DFT results

At the r2SCAN+rVV10 level, Y2Cu2O2(OH)SeS (R-3m) shows a total spin moment of 0.00 μB per formula unit.
According to r²SCAN, Zn3Rh3O8 (R-3m) has a total spin moment of 0.00 μB per formula unit.
At the r2SCAN+rVV10 level, Si3O4(OH)4 (C2) shows a total spin moment of 0.00 μB per formula unit.
At the r²SCAN level, AgAuCd2 (Fm-3m) shows a total spin moment of 0.00 μB per formula unit.
According to r²SCAN, Ta2VN3 (P-62m) has a total spin moment of 0.00 μB per formula unit.
According to HSE, C2A (Ima2) has a total spin moment of 0.00 μB per formula unit.
According to HSE06+D3(BJ), WVS3Te (P3m1) (remark: another spin order may be lower) has a total spin moment of 1.10 μB per formula unit.
At the HSE12 level, Co7Ga (Fm-3m) (remark: doubtful: the cell isn't fully relaxed) shows a total spin moment of 13.82 μB per formula unit.
At the HSE06+D3 level, Bi2Sn5S8 (P-3m1) shows a total spin moment of 0.00 μB per formula unit.
At the r2SCAN+rVV10 level, BaHfAu2Ga2 (P-6m2) shows a total spin moment of 0.00 μB per formula unit.
According to AM05, srebrodolskite (dicalcium ferrite) (remark: in its own antiferromagnetic order) has a total spin moment of 0.00 μB per formula unit.
At the r2SCAN+rVV10 level, Y5C18P4 (P-3m1) shows a total spin moment of 0.00 μB per formula unit.